[r2SCAN, harmonic, at constant volume] Al2GeSe (#122): harmonic heat capacity at 298 K by r2SCAN = 89.6 J/(mol K)
[r²SCAN] PdCoZr2 (#38): energy above hull = 65 meV/atom, cohesive energy = 5.49 eV/atom, states at Fermi level = 0.70 per eV per atom, unenhanced Sommerfeld coefficient = 6.56 mJ/(mol K²), density = 8.13 g/cm³
[PBEsol+DMFT] Cr3V3Ge2 (#155): electronic heat capacity coefficient γ = 12.240 mJ/(mol K²)
[r²SCAN] CuEr3GeS7 (#173): vibrational entropy (50 K) = 43 J/(mol K), vibrational entropy (100 K) = 125 J/(mol K), vibrational entropy (200 K) = 269 J/(mol K), vibrational entropy (298 K) = 372 J/(mol K), vibrational entropy (600 K) = 570 J/(mol K), vibrational entropy (1000 K) = 721 J/(mol K)
[PBEsol+DMFT] Sn4PdPt (#123): electronic heat capacity coefficient γ = 4.926 mJ/(mol K²)
[r²SCAN] Mo5B2P (#140): vibrational entropy (50 K) = 10.4 J/(mol K), vibrational entropy (100 K) = 48.0 J/(mol K), vibrational entropy (200 K) = 125.6 J/(mol K), vibrational entropy (298 K) = 187.2 J/(mol K), vibrational entropy (600 K) = 313.6 J/(mol K), vibrational entropy (1000 K) = 412.0 J/(mol K)
[PBEsol+DMFT] PtNbS2Se2 (#160), at 3 GPa: electronic heat capacity coefficient γ = 6.396 mJ/(mol K²)
[PBEsol+DMFT] tetragonal RuSrO3 (#140), +1% (110) biaxial strain, out-of-plane dimension fixed: electronic heat capacity coefficient γ = 40.150 mJ/(mol K²); vs observed: unstrained RuSrO3 (Pnma): Sommerfeld coefficient = 33 mJ/(mol K²)